With r²SCAN, we obtain for Pb2SSe2Sn [No. 164] a cell volume V (Z = 1) of 166.9 Å³.
With OFR2, we obtain for CrNb5 [No. 65] a cell volume V of 199.4 Å³ and a number of formula units Z of 2.